Computed values

At the r2SCAN, from the Fermi surface level, Nb2Be17 [#166] shows a mean plasma frequency of 4.44 eV. According to r2SCAN+rVV10, from the Fermi surface, NaAu4Ga2 [#14] has a mean plasma frequency of 3.77 eV. At the r2SCAN, from the Fermi surface level, Ca2LaGa4 [Immm] shows a mean plasma frequency of 2.84 eV. According to r2SCAN+rVV10, from the Fermi surface, ErGa [#63] has a mean plasma frequency of 3.43 eV.